Computed values

Task: estimate the G0W0 with spin-orbit coupling result for Li4Ga2Si2O9 (space group P1, triclinic).
Answer: calculated E_g 7.4 eV